crystal  space group  case  theory  remark  result
KZnP  P63/mmc  -  r²SCAN  -  phonon cutoff frequency 368 1/cm; highest zone-center longitudinal optical phonon frequency 368 1/cm; mean phonon frequency 172 1/cm; first-moment Debye temperature 329 K; largest phonon band gap 107 1/cm; energy of zero-point lattice vibrations 31.9 meV/atom
GdIn3O6  P2_12_12_1  -  r²SCAN  -  density 7.54 g/cc; energy relative to competing phases 37 meV/atom; crystal binding energy relative to isolated atoms 5.11 eV per atom
Zn3P2S8  P-4n2  holes  HSE06+SOC  -  max. power factor/τ (Seebeck magnitude ≥ 100 μV/K, T = 300 K) 4.1 ×10¹⁰ W/(m K² s)
Rb2KTeH  P4/mmm  -  SevenNet-l3i5 (machine-learned potential)  -  Voigt–Reuss–Hill shear modulus 10.68 GPa; E_Hill 27.47 GPa; elastic modulus C11 34.15 GPa; elastic modulus C12 13.44 GPa; elastic modulus C13 16.20 GPa; elastic modulus C33 33.11 GPa
Ti2AlC/Si(111) interface  -  -  r²SCAN  -  γ_int -0.11 J m⁻²
cubic ZnSe(110)/tetragonal GeO2(110)  -  -  r²SCAN+rVV10  -  work of separation 0.31 J m⁻²; shortest interatomic distance across the interface 2.11 Å; interface dipole barrier 0.03 eV
C32H22F10N2O6  P-1  H vacancy (V_{H}), 2i site at (0.26, 0.74, 0.36), in equilibrium with the host's decomposition products  r²SCAN+rVV10 with HSE06 band edges  further charges may be stable  formation energy with the Fermi level at midgap 1.01 eV
CrZrSbO6  P42nm  -  r²SCAN+U  -  energy above the hull (EAH) 43 meV/atom; density 5.78 g/cc; formation energy with SOC -2.564 eV per atom